Computed values

HfCoAl<sub>2</sub> (space group Cmcm) was studied in DFT (r2SCAN), where its real dielectric function ε<sub>1</sub>(633 nm) equals 1.4 and its imaginary part of the dielectric function at 633 nm equals 23. Within r2SCAN+rVV10, Li<sub>2</sub>TlSbCl<sub>6</sub> (space group R-3) is found to have a per-atom electron population of the occupied Tl(6s) states of 2.0, an occupied Tl 6s band centre relative to the VBM of -3.78 eV, a per-atom electron population of the occupied Tl(6p) states of 0.7, a per-atom electron population of the occupied Sb(5s) states of 2.0, an occupied Sb 5s band centre relative to the VBM of -7.37 eV and a per-atom electron population of the occupied Sb(5p) states of 1.9. Within DFT (r2SCAN), MgZn<sub>3</sub>Se<sub>4</sub> (space group P-43m) is found to have a maximum directional lattice thermal conductivity at room temperature from the Boltzmann transport equation with r2SCAN of 13.24 W/m-K. P substituting for Se (next to 1 Cu) in CsLa2CuSe4 (space group Cmcm) (1 in 16) was studied in hybrid DFT (HSE06), where its theoretical largest gap near E<sub>F</sub> equals 1.550 eV and its theoretical HOMO-LUMO energy gap ΔE<sub>HL</sub> equals 0.000 eV. CrNi<sub>3</sub> (space group Pmmm) (+1.5% equibiaxial strain in (001), other strain components zero) was studied in PET-OMat-S (machine-learned potential), where its strain energy per atom equals 7.366 meV/atom and its average in-plane stress (tensile positive) equals 7.031 GPa. RhPt<sub>6</sub>Ge (space group Fmmm) was studied in DFT (r2SCAN), where its interband ε<sub>2</sub> at 0.5 eV equals 128, its interband ε<sub>2</sub> at 0.75 eV equals 113, its interband ε<sub>2</sub> at 1 eV equals 77, its interband ε<sub>2</sub> at 1.25 eV equals 59, its interband ε<sub>2</sub> at 1.5 eV equals 47 and its interband ε<sub>2</sub> at 2 eV equals 25. Pd<sub>3</sub>CuAl<sub>4</sub> (space group P4/mmm) was studied in DFT (r2SCAN), where its interband ε<sub>2</sub> at 3 eV equals 12 and its interband ε<sub>2</sub> at 5 eV equals 5.5. Within hybrid DFT (HSE06), a pair made of a substitutional germanium impurity at the yttrium site and a substitutional silicon impurity at the yttrium site in C-type Y<sub>2</sub>O<sub>3</sub> is found to have a metastable E(-/2-) - E<sub>VBM</sub> of 4.74 eV and a metastable E<sub>CBM</sub> - E(-/2-) of 0.91 eV. cubic Th<sub>3</sub>P<sub>4</sub>(100) covered by NaCl-type NdS(100) was studied in r2SCAN+rVV10 with HSE06 band edges (remark: this method failed a lab check: a barrier's change between two metals on one substrate; 4f levels left out), where its n-SBH equals -0.27 eV and its p-SBH equals 0.81 eV. V2MoSe4S2 (space group P3m1) was studied in r2SCAN+rVV10 (remark: has imaginary modes; may be too low, without LO-TO splitting), where its high-frequency edge of the phonon DOS equals 455 cm^-1. ZrNH (space group Pnma) was studied in DFT (r2SCAN), where its theoretical band-gap energy equals 0.93 eV. Within r2SCAN+rVV10, Y<sub>4</sub>GeSbTe<sub>2</sub> (space group P2/m) is found to have a bandwidth of hyperbolic dispersion of 0.00 eV and a ⟨ε<sub>2</sub>^inter⟩ (800–2500 nm) of 2.1. ZnIn2SnO6 (space group Ibca) was studied in DFT (r2SCAN), where its ion-clamped dielectric constant (r²SCAN) equals 4.24. Sr<sub>2</sub>AcAlO<sub>5</sub> (space group I4/mcm) was studied in DFT (r2SCAN), where its in-plane electron effective mass m*<sub>ab</sub> equals 1.7 mₑ and its electron effective mass along c equals 0.81 mₑ. Bi<sub>3</sub>AsTe<sub>3</sub> (space group P2<sub>1</sub>/m) was studied in the study of doping limits (r2SCAN+rVV10, against HSE06's band edges), where its p-type pinning energy relative to the VBM equals 0.54 eV. MnP-type PtGe (space group Pnma) (spin-orbit: if heavy) was studied in the Boltzmann equation for a metal (r2SCAN, scaled by Ziman's formula, with PBEsol's spin-orbit correction), where its phonon contribution to the resistivity at 77 K from Ziman's formula with the r2SCAN functional and any spin-orbit coupling (SOC) correction equals 5.61 uOhm cm. a Rb<sub>2</sub>NiCl<sub>5</sub>(100) slab (space group I4mm) (film 7.0 angstroms in thickness) was studied in r2SCAN+rVV10, where its γ<sub>surf</sub> equals 0.22 J/m2. Within r2SCAN+U, FeGe(BO3)2 (space group P-1) is found to have an electric field gradient V<sub>zz</sub> at Fe of 19.5 ×10²¹ V/m², a η of the EFG at Fe of 0.02, an electric field gradient V<sub>zz</sub> at Ge of -0.87 ×10²¹ V/m², a η of the EFG at Ge of 0.58, a Ge quadrupolar coupling magnitude of 4.10 MHz and a highest nuclear quadrupole resonance frequency of germanium of 0.665 MHz. SrCa<sub>2</sub>V<sub>2</sub>O<sub>8</sub> (space group R-3) was studied in r2SCAN shifted to the HSE06 gap, where its long-wavelength index of refraction equals 1.98, its ε<sub>∞</sub> equals 3.91, its refractive index at a wavelength of 589 nm equals 2.02, its optical birefringence (λ → ∞) equals 0.029, its birefringence (λ = 589 nm) equals 0.032 and its V-number equals 31. Within DFT (r2SCAN), Zr<sub>3</sub>RuAl<sub>3</sub>Si<sub>2</sub> (space group P-62m) (remark: metallic, and in good metals electrons carry most of the heat) is found to have a bulk modulus divided by modulus of rigidity of 1.76, a v<sub>l</sub> of 6.73 km s⁻¹, a transverse wave speed c<sub>T</sub> of 3.82 km s⁻¹, an average elastic wave velocity v<sub>m</sub> of 4.25 km s⁻¹, a T<sub>D</sub> of 493 K and an amorphous limit of the lattice thermal conductivity of 1.2 W/m-K. Within DFT (r2SCAN), YSc<sub>5</sub>S<sub>6</sub> (space group C2/m) is found to have an electric field gradient V<sub>zz</sub> at Y of -0.26 ×10²¹ V/m² and a η of the EFG at Y of 0.29. A substitutional calcium impurity at the neptunium site in NpSi<sub>2</sub> (space group C2/c) (1 in every 8 substituted) was studied in DFT (PBEsol), where its energy of substitution equals -0.23 eV. GdSb<sub>17</sub>As<sub>6</sub>TeS<sub>35</sub> (space group P1) was studied in r2SCAN+rVV10, where its ΔH<sub>f</sub> equals -0.34 eV per atom. Within DFT (r2SCAN), HfZr<sub>4</sub>C<sub>4</sub> (space group I4/m) is found to have a shortest Zr–C distance of 2.24 Å and a shortest Hf–C distance of 2.31 Å.